When ScGaAl [P4/nmm] is calculated with MACE-MPA-0 (machine-learned potential), the frequency of the lowest Γ-point optical mode (negative values denote imaginary frequencies) is 78.94 cm⁻¹.

We ran PET-MAD-S 1.6+D3(BJ) (machine-learned potential) on CaSbS2Br [C2/m] and found that its frequency of the lowest Γ-point optical mode (negative values denote imaginary frequencies) is 26.46 cm⁻¹, its mean κ_lat (T = 300 K) is 1.345 W/(m·K) and its isotopically pure lattice thermal conductivity κ_pure at 300 K, averaged over x, y and z is 1.350 W/(m·K).

We ran PBEsol on Hg6S5Se [C222] and found that its frequency of the lowest Γ-point optical mode (negative values denote imaginary frequencies) is 21.60 cm⁻¹, its mean κ_lat (T = 300 K) is 1.018 W/(m·K) and its isotopically pure lattice thermal conductivity κ_pure at 300 K, averaged over x, y and z is 1.020 W/(m·K).

We ran r2SCAN on BiFeB2O6 [R-3] (remark: not the ground state) and found that its frequency of the lowest Γ-point optical mode (negative values denote imaginary frequencies) is 114.5 cm⁻¹.

We ran PBEsol on In3Ga2As4Sb [R3m] (at 4.5 GPa) and found that its frequency of the lowest Γ-point optical mode (negative values denote imaginary frequencies) is 20.25 cm⁻¹.

When InNiF6 [R-3] is calculated with PBEsol (remark: doubtful), the frequency of the lowest Γ-point optical mode (negative values denote imaginary frequencies) is -53.62 cm⁻¹.

We ran HSE12s on PtPd2 [P-3m1] (+2% (0001) biaxial strain) and found that its frequency of the lowest Γ-point optical mode (negative values denote imaginary frequencies) is 85.12 cm⁻¹.

We ran r2SCAN+D3(BJ) on SOCl2 [P21/m] (at 4 GPa) and found that its frequency of the lowest Γ-point optical mode (negative values denote imaginary frequencies) is 68.17 cm⁻¹.

We ran PET-OMAD-S (machine-learned potential) on MgPt5 [Cmmm] (uniaxially strained by -0.75% along [100]) and found that its frequency of the lowest Γ-point optical mode (negative values denote imaginary frequencies) is 93.81 cm⁻¹.

When HfTi3Pd2 [P4mm] is calculated with PET-OMat-S (machine-learned potential), the frequency of the lowest Γ-point optical mode (negative values denote imaginary frequencies) is 83.98 cm⁻¹.

When MgHgZnSe3 [P3m1] (-2% (11-20) biaxial strain) is calculated with PET-MAD-S 1.6 (machine-learned potential), the frequency of the lowest Γ-point optical mode (negative values denote imaginary frequencies) is 22.53 cm⁻¹.

We ran PBEsol on Mg2Si [Fm-3m] (+2% biaxial strain in the (111) plane) and found that its frequency of the lowest Γ-point optical mode (negative values denote imaginary frequencies) is 248.1 cm⁻¹.